1. La5Ge3 [P6_3/mcm, No. 193]: DFT (PBEsol) enthalpy of formation -0.69 eV/atom
2. CaPtP [Pmc2_1, No. 26], V_P^{0} (site 2 of 2), 24-atom cell, μi = μi(pure element): DFT (PBEsol) (remark: doubtful) formation enthalpy 3.07 eV
3. Y2ScSi6 [P6/mmm, No. 191]: LDA (VWN) (remark: doubtful) density of states N(E) averaged over approximately EF ± 0.2 eV 0.593 states/eV per atom
4. LaIr2SnAs [P4/nmm, No. 129]: r2SCAN meta-GGA La 5d electron count per atom (filled states) 2.1, lanthanum 5d band centre (filled states only, Fermi level at zero) -2.77 eV, La 4f electron count per atom (filled states) 0.2, lanthanum 4f band centre (filled states only, Fermi level at zero) -1.87 eV, Ir 5d electron count per atom (filled states) 8.1, iridium 5d band centre (filled states only, Fermi level at zero) -2.82 eV
5. Y4AuInO [Cmcm, No. 63]: r2SCAN meta-GGA calculated energy gap 0.00 eV
6. triclinic CuWO4 [P-1], at 600 K: r2SCAN meta-GGA cubic-to-harmonic force ratio in percent at classical thermal displacements 20, 4ph percentage of the scattering rate of heat-carrying modes 17, wave-like tunneling share of κL in percent 14
7. CaAl2O4 [Cmcm, No. 63]: r2SCAN meta-GGA bulk modulus K 199 GPa
8. PdSnBi [R-3m, No. 166]: r2SCAN+rVV10 density of states N(E) averaged over approximately EF ± 0.2 eV 0.440 states/eV per atom
9. KInTe2 [I4/mcm, No. 140]: r2SCAN+rVV10 band gap pressure coefficient -38.6 meV/GPa, calculated derivative of the band gap with respect to ln V 0.82 eV, calculated dE_g^dir/d ln V 0.35 eV, bulk modulus −V(∂P/∂V) 21.4 GPa
10. Mg2Si2AsP3 [C2, No. 5]: Boltzmann equation in r2SCAN Wigner coherence term as a fraction of the total lattice thermal conductivity at room temperature (r2SCAN, Boltzmann transport) 0.53 %, ratio of maximum to minimum directional lattice thermal conductivity at room temperature from the Boltzmann transport equation with the r2SCAN functional 1.21, lattice thermal conductivity along the least conductive direction at room temperature (BTE, r2SCAN) 18.42 W/m-K, r2SCAN BTE mode-averaged phonon linewidth normalized by frequency at room temperature 0.62 %, mean phonon thermal conductivity at room temperature calculated with the r2SCAN functional 19.9 W/m-K
11. CaNi2Al10 [Cmcm, No. 63]: r2SCAN meta-GGA unscreened intraband plasma energy 3.82 eV, smallest principal value of unscreened ħω_p 2.85 eV, lowest plasmon excitation energy 15.88 eV, −ε′/ε″ (633 nm) 0.44, solar absorptance of an opaque sample 29 %, visible light transmittance of a 10 nm film 13 %
12. HgTi2I6 [C2/m, No. 12]: r2SCAN+U+rVV10 magnetic moment 0.22 μ_B/atom